Computed values

compound & space group & theory & formation energy [eV/atom] \\
\hline
orthorhombic BaCdPt$_{2}$In & F222 & DFT-HSE06 & -0.70 \\